Task: estimate the HSE06+SOC result for electrons in K2TeS3 in P21/c.
Answer: Seebeck coefficient at 600 K and a carrier concentration of 1e+18 cm⁻³ -664 uV/K, Seebeck coefficient at 600 K and a carrier concentration of 1e+19 cm⁻³ -465 uV/K, Seebeck coefficient at 600 K and a carrier concentration of 1e+20 cm⁻³ -265 uV/K and Seebeck coefficient at 600 K and a carrier concentration of 1e+21 cm⁻³ -52 uV/K

Task: estimate the r2SCAN result for Mg2TiSiN4 in Pmn21.
Answer: hole eff. mass (c direction) 1.1 m₀, hole mass along the a-axis 2.4 m₀ and b-axis hole effective mass 2.4 m₀

Task: estimate the r2SCAN result for Sc2HfCo2 in Cmmm.
Answer: enthalpy of formation -0.24 eV atom⁻¹

Q: What does r2SCAN give for ScPtZn in Cmcm?
A: The 450 nm reflectance is 36 %, the 550 nm reflectance is 47 %, the 633 nm reflectance is 54 % and the 650 nm reflectance is 55 %.

Task: estimate the r2SCAN+rVV10 result for the (101̄1) surface plane of Ba₃OS₂ in P3̄m1 (terminated by half a layer of Ba over S, Ba and O).
Answer: outward displacement of the outermost Ba atoms relative to the slab centre 0.27 angstrom

Q: What does r2SCAN+U give for bismuth nickel manganese oxide in R3?
A: The valence-band effective DOS at room temperature is 2.7e+20 cm^-3, the E(VB) − E(VB−1) in the spin channel of the valence-band maximum is 0.15 eV and the magnitude of the VBM offset between spin channels is 0.09 eV.

Q: What does SevenNet-0 (machine-learned potential) give for Hf₄PtCu in P4/mmm?
A: The lowest optical phonon frequency at Γ (imaginary shown as negative) is 49.82 cm⁻¹.

Q: What does r2SCAN+U shifted to the HSE06 gap give for MgNb2V2O8 in C2?
A: The calculated absorption onset energy minus bandgap is 0.05 eV, the absorption threshold for vertical transitions at α = 10 μm⁻¹ is 2.29 eV, the α_dir(589 nm) is 0.00 per μm and the ideal solar conversion efficiency of a 0.5 micron thick PV cell without phonon-assisted absorption is 17.5 %.